BeTe$_{2}$Zn (#26) / r2SCAN+rVV10 and r2SCAN / Froehlich coupling parameter of the electron polaron 0.362 / electron polaron binding energy 12 meV / polaronic electron mass 0.34 m₀ / Frohlich coupling strength for holes 0.410 / hole polaron binding energy 14 meV / hole polaron effective mass 0.44 m₀
Ca$_{4}$H$_{14}$Mg$_{3}$ (#189) / r2SCAN meta-GGA / Froehlich coupling parameter of the electron polaron 2.20 / electron polaron binding energy 252 meV / polaronic electron mass 1.9 m₀ / Frohlich coupling strength for holes 2.38 / hole polaron binding energy 274 meV / hole polaron effective mass 2.3 m₀
F$_{7}$K$_{3}$Si (#127) / r2SCAN meta-GGA / Froehlich coupling parameter of the electron polaron 5.91 / average energy of the polar longitudinal-optic modes 35 meV
alpha-magnesium arsenide / r2SCAN meta-GGA / Froehlich coupling parameter of the electron polaron 0.599 / electron polaron binding energy 23 meV / polaronic electron mass 0.35 m₀ / Frohlich coupling strength for holes 1.15 / hole polaron binding energy 44 meV / hole polaron effective mass 1.7 m₀
monoclinic indium monoselenide / r2SCAN+rVV10 and r2SCAN / Froehlich coupling parameter of the electron polaron 0.489 / electron polaron binding energy 12 meV / polaronic electron mass 0.27 m₀ / Frohlich coupling strength for holes 0.538 / hole polaron binding energy 13 meV / hole polaron effective mass 0.34 m₀
CaSb2F12 (P-1) / r2SCAN+rVV10 and r2SCAN / Froehlich coupling parameter of the electron polaron 4.97 / electron polaron binding energy 215 meV / polaronic electron mass 3.3 m₀ / average energy of the polar longitudinal-optic modes 40 meV
Al$_{2}$Cu$_{2}$SeTe$_{3}$ (#5) / r2SCAN+rVV10 and r2SCAN / Froehlich coupling parameter of the electron polaron 0.166 / electron polaron binding energy 6.2 meV / polaronic electron mass 0.19 m₀ / Frohlich coupling strength for holes 0.265 / hole polaron binding energy 9.9 meV / average energy of the polar longitudinal-optic modes 37 meV
AsCdPSi (#24) / r2SCAN meta-GGA / Froehlich coupling parameter of the electron polaron 0.218 / electron polaron binding energy 7.4 meV / polaronic electron mass 0.32 m₀ / Frohlich coupling strength for holes 0.217 / hole polaron binding energy 7.3 meV / hole polaron effective mass 0.28 m₀
InP3O9 (Cc) / r2SCAN meta-GGA / Froehlich coupling parameter of the electron polaron 2.42 / electron polaron binding energy 177 meV / polaronic electron mass 0.96 m₀ / average energy of the polar longitudinal-optic modes 71 meV
CdMg$_{2}$S$_{2}$Se (#36) / r2SCAN+rVV10 and r2SCAN / Froehlich coupling parameter of the electron polaron 0.805 / electron polaron binding energy 32 meV / polaronic electron mass 0.28 m₀ / Frohlich coupling strength for holes 2.10 / hole polaron binding energy 86 meV / hole polaron effective mass 2.9 m₀
α-cristobalite aluminum phosphate / r2SCAN meta-GGA / Froehlich coupling parameter of the electron polaron 1.87 / electron polaron binding energy 182 meV / polaronic electron mass 0.78 m₀ / Frohlich coupling strength for holes 4.31 / hole polaron binding energy 437 meV / hole polaron effective mass 8.1 m₀
α-aluminum fluoride / r2SCAN meta-GGA / Froehlich coupling parameter of the electron polaron 2.98 / electron polaron binding energy 255 meV / polaronic electron mass 1.0 m₀ / Frohlich coupling strength for holes 9.44 / average energy of the polar longitudinal-optic modes 82 meV
LuBiO4 (P21/c) / r2SCAN meta-GGA / Froehlich coupling parameter of the electron polaron 1.53 / electron polaron binding energy 66 meV / polaronic electron mass 0.46 m₀ / Frohlich coupling strength for holes 5.06 / hole polaron binding energy 238 meV / average energy of the polar longitudinal-optic modes 42 meV
Ca$_{2}$CdO$_{6}$Te (#14) / r2SCAN meta-GGA / Froehlich coupling parameter of the electron polaron 2.07 / electron polaron binding energy 119 meV / polaronic electron mass 0.65 m₀ / average energy of the polar longitudinal-optic modes 56 meV
Ba2LaCu5S6 (C2/m) / r2SCAN meta-GGA / Froehlich coupling parameter of the electron polaron 1.60 / electron polaron binding energy 43 meV / polaronic electron mass 1.1 m₀ / Frohlich coupling strength for holes 1.89 / hole polaron binding energy 51 meV / hole polaron effective mass 1.6 m₀
zinc cyanamide (#122) / r2SCAN meta-GGA / Froehlich coupling parameter of the electron polaron 2.11 / electron polaron binding energy 117 meV / polaronic electron mass 1.2 m₀ / average energy of the polar longitudinal-optic modes 54 meV
hexagonal boron nitride / r2SCAN+rVV10 and r2SCAN / Froehlich coupling parameter of the electron polaron 0.417 / electron polaron binding energy 75 meV / polaronic electron mass 0.62 m₀ / average energy of the polar longitudinal-optic modes 180 meV
Ag$_{2}$Ba$_{2}$F$_{2}$STe (#99) / r2SCAN meta-GGA / Froehlich coupling parameter of the electron polaron 1.78 / electron polaron binding energy 48 meV / polaronic electron mass 0.50 m₀ / average energy of the polar longitudinal-optic modes 26 meV
S$_{5}$Sm$_{2}$Th (#62) / r2SCAN meta-GGA / Froehlich coupling parameter of the electron polaron 1.46 / electron polaron binding energy 51 meV / polaronic electron mass 0.92 m₀ / Frohlich coupling strength for holes 1.70 / hole polaron binding energy 59 meV / hole polaron effective mass 1.4 m₀
Ca$_{4}$F$_{5}$N (#71) / r2SCAN meta-GGA / Froehlich coupling parameter of the electron polaron 2.94 / electron polaron binding energy 176 meV / polaronic electron mass 1.0 m₀ / Frohlich coupling strength for holes 7.27 / average energy of the polar longitudinal-optic modes 58 meV
Ba3LaBiS6 (R-3c) / r2SCAN+rVV10 and r2SCAN / Froehlich coupling parameter of the electron polaron 2.64 / electron polaron binding energy 85 meV / polaronic electron mass 1.9 m₀ / average energy of the polar longitudinal-optic modes 31 meV
ScAl7N8 (Cm) / r2SCAN meta-GGA / Froehlich coupling parameter of the electron polaron 0.697 / electron polaron binding energy 76 meV / polaronic electron mass 0.36 m₀ / average energy of the polar longitudinal-optic modes 108 meV
GeNa$_{2}$O$_{5}$Ti (#129) / r2SCAN meta-GGA / Froehlich coupling parameter of the electron polaron 6.93 / Frohlich coupling strength for holes 6.60 / average energy of the polar longitudinal-optic modes 58 meV
Ba$_{2}$O$_{6}$TeZn (#225) / r2SCAN meta-GGA / Froehlich coupling parameter of the electron polaron 1.41 / electron polaron binding energy 79 meV / polaronic electron mass 0.31 m₀ / Frohlich coupling strength for holes 4.05 / hole polaron binding energy 236 meV / hole polaron effective mass 5.8 m₀